Computed values

| Crystal | Symmetry | Functional | Result |
|---|---|---|---|
| In3ZnRh4V4 | I4mm | PET-MAD-S 1.6 (machine-learned potential) | unit cell volume 380.3 Å³; number of atoms in the cell 24 |
| wurtzite cadmium(II) selenide | P63mc | PBEsol+D3 | unit cell volume (4 atoms) 108.4 Å³ |
| NiCo4 | Immm | EAM (force field) | unit cell volume (10 atoms) 111.1 Å³ |
| GaAlN2 | P3m1 | vdW-DF2 | unit cell volume 47.59 Å³; number of atoms in the cell 4 |
| α-Sn | Fd-3m | WC | unit cell volume (8 atoms) 277.6 Å³ |
| SiGe | Cm | GFN1-xTB (tight binding) | unit cell volume 277.1 Å³; number of formula units Z 6 |
| TiTaC2 | P4/mmm | PBE | unit cell volume 43.01 Å³; number of atoms in the cell 4 |
| HfV2TiSi8 | Cm | r²SCAN | unit cell volume 337.2 Å³; number of formula units Z 2; volume per atom 14.05 Å³ |
| InPt2Mg8 | C2/m | r²SCAN | unit cell volume (Z = 2) 436.0 Å³; volume per atom 19.82 Å³ |
| RhMnH2 | P4/mmm | r²SCAN | unit cell volume 32.04 Å³; number of formula units Z 1 |
| FeB-type hafnium monosilicide | - | PET-OMat-S (machine-learned potential) | unit cell volume (8 atoms) 137.4 Å³ |
| Pb4Zr3HfMg8 | I4/mmm | PBEsol | unit cell volume 689.3 Å³; number of atoms in the cell 32; volume per atom 21.54 Å³ |
| fcc calcium metal | Fm-3m | rev-vdW-DF2 | unit cell volume (4 atoms) 162.4 Å³ |
| In3Al3P2Sb3As | P1 | PBEsol | unit cell volume (Z = 1) 329.5 Å³; volume per atom 27.45 Å³ |
| RuGe | Pm-3m | PET-OMat-S (machine-learned potential) | unit cell volume 27.97 Å³; number of atoms in the cell 2 |
| Sr2GeO4 | P21/c | HSE06 | unit cell volume (28 atoms) 419.4 Å³ |